DFT results

| formula | symmetry | case | functional | result |
|---|---|---|---|---|
| C4H12O14P2Zn | P-1 | - | r2SCAN+rVV10 shifted to the HSE06 gap | threshold energy for direct absorption of 1 per micrometer 6.92 eV; calculated absorption threshold measured from the band-gap energy 0.68 eV; threshold energy for direct absorption of 10 per micrometer 8.36 eV; linear absorption coefficient (direct transitions, 589 nm) 0.00 per μm; ideal solar cell efficiency for a 0.5 μm thick absorber with direct absorption only 0.0 % |
| MgCoGe | P4/nmm | - | r²SCAN | calculated E_gap 0.00 eV |
| Sc5Se4 | I4/m | - | r²SCAN | EFG Vzz (Se) 1.86 ×10²¹ V/m²; asymmetry parameter of the electric field gradient at Se 0.68 |
| TiTaMnNi | F-43m | +1% biaxial strain in the (001) plane | r²SCAN | lowest ω_opt(Γ) (< 0 if imaginary) 169.9 cm^-1 |
| HgTl2PbBr4 | C2/m | - | PET-OMat-S (machine-learned potential) | lowest ω_opt(Γ) (< 0 if imaginary) 15.24 cm^-1 |
| BiGaO3 | R3c | - | r²SCAN | me* (DOS) 1.2 mₑ; conduction band effective density of states Nc at 300 K 3.2e+19 cm⁻³; energy separation between the two lowest conduction bands 1.42 eV; effective mass of a hole (m*h) 2.1 mₑ; hole density-of-states effective mass 8.2 mₑ; hole effective density of states (Nv) at 300 K 5.9e+20 cm⁻³ |
| Li2FeIn2O5 | Cm | double counting: following, bands: pbesol, kelvin: 600 | PBEsol+DMFT at 600 K | magnetic-ion character at the poorer band edge in DMFT, set to 0 if gapless or if a wide band determines the gap 9 % |
| AlxGa1−xN (x = 0.5625)/InxGa1−xN (x = 0.25), pseudomorphic on GaN(10−10) | - | - | HSE06+SOC | CBO (second layer relative to the first layer) -1.141 eV; calculated energy gap of the first layer 4.117 eV; calculated energy gap of the second layer 2.429 eV |